Simulation summary

* SrCa2In2Ge (Cmcm): hybrid DFT (HSE06) (remark: doubtful: it includes the strain energy of another functional's geometry) formation enthalpy -0.5 eV/atom
* C8H28AgBiBr8N4 (P-1, #2): r²SCAN+rVV10 formation enthalpy -0.4 eV/atom
* Ba8RhP3Br4 (R-3m, #166): hybrid DFT (HSE06) calculated band gap with SOC 1.90 eV
* bismuth scandium oxide (R3c, #161): DFT (PBEsol) electron band mass 0.73 m₀